DFT results

Calculations on Na2SrMg(PO4)2 (C2/c) with r²SCAN yield a strongest infrared line of 1030 cm-1, a strongest infrared line's intensity of 1426 km/mol, a total infrared intensity of 7763 km/mol and a highest polar longitudinal frequency of 1176 cm-1.
Calculations on BaAgSF (P4/nmm) with r²SCAN yield a field gradient Vzz (Ag) of -0.173 ×10²¹ V/m², a field gradient's asymmetry (Ag) of 0.00, a field gradient Vzz (Ba) of 1.79 ×10²¹ V/m², a field gradient's asymmetry (Ba) of 0.00, a quadrupole coupling size (Ba) of 10.2 MHz and a highest NQR line (Ba) of 5.12 MHz.
With HSE, we obtain for KCuCl2F (I4/mcm) a sizes of the largest moments within atomic spheres (Cu) of 0.74 μB.
With AM05, we obtain for a neutral Au-on-Mg antisite defect in Ca₃Mg₂Au₃ intermetallic (P6₃/mcm) (vs. pure elements, 32 atoms/cell) (remark: doubtful: it includes the strain energy of another functional's geometry) a formation energy of -0.13 eV.